DFT results

Ba$_3$Br$_2$Ge$_2$In$_2$ in P6$_3$/mmc by r²SCAN+rVV10 -> cell volume 603.2 Å³, number of atoms in the cell 18
Mn$_8$Pt in I4/mmm by r²SCAN -> unit cell volume 198.5 Å³, number of atoms in the cell 18, volume per atom 11.03 Å³
SrAl2Te4 in I422 by HSE06 -> conventional cell volume 469.0 Å³, number of formula units Z 2
Ga5In2As4Sb3 in R3m by r²SCAN -> cell volume (hexagonal axes) 1135 Å³, number of atoms in the cell 42, volume per atom 27.03 Å³
cadmium orthogermanate (Cd$_2$GeO$_4$) in C2/m by HSE06 -> unit cell volume (14 atoms) 165.1 Å³, volume per atom 11.79 Å³
Ca$_3$Ge$_2$Ni$_6$ in Im-3m by r²SCAN -> volume of the unit cell (44 atoms) 695.6 Å³, volume per atom 15.81 Å³
As$_2$Hg$_2$O$_7$ in P-1 by r²SCAN -> unit-cell volume 313.9 Å³, number of atoms in the cell 22
F$_3$OOs in Cc by r²SCAN -> volume of the unit cell 251.0 Å³, number of formula units Z 4
B$_2$BeN$_2$ in P3m1 by r²SCAN -> volume of the unit cell (5 atoms) 32.35 Å³
Ru$_3$Ta$_3$W$_2$ in Imm2 by PET-OMat-S (machine-learned potential) -> unit cell volume (16 atoms) 257.3 Å³
Al$_2$La$_8$Mg$_3$Si$_7$ in Pm by r²SCAN+rVV10 -> conventional cell volume 504.8 Å³, number of formula units Z 1
Cu$_4$FeNi$_{15}$ in P4/mmm by r²SCAN -> unit cell volume 214.6 Å³, number of formula units Z 1, volume per atom 10.73 Å³
CCrNNb in R3m by GGA-PBEsol -> cell volume V (hexagonal axes, Z = 3) 116.6 Å³, volume per atom 9.718 Å³
Ag$_2$BaSn$_3$ in P6/mmm by r²SCAN -> conventional cell volume (Z = 1) 162.1 Å³
In$_2$SSe in Amm2 by rev-vdW-DF2 -> cell volume V (16 atoms) 454.0 Å³
C$_3$Cr$_2$La$_2$ in C2/m by r²SCAN -> conventional cell volume 209.0 Å³, number of formula units Z 2, volume per atom 14.93 Å³